First-principles data

intermetallic ScPt2 (I4_1/amd) was studied in r2SCAN meta-GGA, where its total DOS at the Fermi energy calculated with SOC equals 0.36 per eV per atom and its binding energy per atom relative to free atoms (SOC included) equals 5.95 eV/atom. intermetallic Ba5Pt5Zn2 (C2/m) was studied in r2SCAN meta-GGA, where its total DOS at the Fermi energy calculated with SOC equals 0.26 per eV per atom. Within r2SCAN meta-GGA, HgNiO (Cmmm) is found to have a total DOS at the Fermi energy calculated with SOC of 0.36 per eV per atom. Within r2SCAN meta-GGA, Hf6CO (C2/m) is found to have a total DOS at the Fermi energy calculated with SOC of 0.52 per eV per atom and a binding energy per atom relative to free atoms (SOC included) of 6.76 eV/atom. VNi3Pt3 (P63/m) was studied in r2SCAN meta-GGA, where its total DOS at the Fermi energy calculated with SOC equals 1.03 per eV per atom and its binding energy per atom relative to free atoms (SOC included) equals 5.11 eV/atom. intermetallic BaCu2Sn (R-3m) was studied in r2SCAN meta-GGA, where its total DOS at the Fermi energy calculated with SOC equals 0.33 per eV per atom. Within r2SCAN meta-GGA, intermetallic Ca3Au4 (R-3) is found to have a total DOS at the Fermi energy calculated with SOC of 0.38 per eV per atom. nickel iridium indium carbide (Ni4Ir2In2C) (P4/mmm) was studied in r2SCAN meta-GGA, where its total DOS at the Fermi energy calculated with SOC equals 0.39 per eV per atom. intermetallic Ca4AuIn (P2_1/m) was studied in r2SCAN meta-GGA, where its total DOS at the Fermi energy calculated with SOC equals 0.63 per eV per atom. intermetallic Ca2NiPt3Ga4 (P-4m2) was studied in r2SCAN meta-GGA, where its total DOS at the Fermi energy calculated with SOC equals 0.44 per eV per atom. Within r2SCAN meta-GGA, Rh2InTe (P21/c) is found to have a total DOS at the Fermi energy calculated with SOC of 0.30 per eV per atom. Within r2SCAN meta-GGA, thallium lead iridium oxide (TlPb2IrO8) (Cmmm) is found to have a total DOS at the Fermi energy calculated with SOC of 0.06 per eV per atom. Within r2SCAN+rVV10, PtBi2 (platinum dibismuthide) (P31m) is found to have a total DOS at the Fermi energy calculated with SOC of 0.28 per eV per atom. Ni3Sn4 (C2/m) was studied in r2SCAN meta-GGA, where its total DOS at the Fermi energy calculated with SOC equals 0.40 per eV per atom. barium manganese platinum antimonide (Ba2MnPt4Sb3) (P-4m2) was studied in r2SCAN meta-GGA, where its total DOS at the Fermi energy calculated with SOC equals 0.43 per eV per atom. Within r2SCAN meta-GGA, lanthanum iridium silicide (La2IrSi) (P2_1/m) is found to have a total DOS at the Fermi energy calculated with SOC of 0.79 per eV per atom and a binding energy per atom relative to free atoms (SOC included) of 5.51 eV/atom. copper antimonide (CuSb2) (Pnnm) was studied in r2SCAN meta-GGA, where its total DOS at the Fermi energy calculated with SOC equals 0.42 per eV per atom. Within r2SCAN meta-GGA, intermetallic Ta2Cr3Mn (R-3m) is found to have a total DOS at the Fermi energy calculated with SOC of 0.83 per eV per atom and a binding energy per atom relative to free atoms (SOC included) of 4.75 eV/atom. scandium tin boride (Sc6Sn2B) (Fm-3m) was studied in r2SCAN meta-GGA, where its total DOS at the Fermi energy calculated with SOC equals 0.61 per eV per atom. Within r2SCAN meta-GGA, intermetallic ScPtIn (Pnma) is found to have a total DOS at the Fermi energy calculated with SOC of 0.46 per eV per atom. Within r2SCAN meta-GGA, U2Mo (Fmmm) is found to have a total DOS at the Fermi energy calculated with SOC of 1.60 per eV per atom. Within r2SCAN meta-GGA, thallium palladium uranium sulfide (Tl2Pd2US4) (C2/m) is found to have a total DOS at the Fermi energy calculated with SOC of 0.21 per eV per atom. intermetallic Hf2Zr3Rh2 (C2/m) was studied in r2SCAN meta-GGA, where its total DOS at the Fermi energy calculated with SOC equals 1.18 per eV per atom and its binding energy per atom relative to free atoms (SOC included) equals 6.09 eV/atom. Within r2SCAN meta-GGA, intermetallic MgPdPt (Pm) is found to have a total DOS at the Fermi energy calculated with SOC of 0.41 per eV per atom.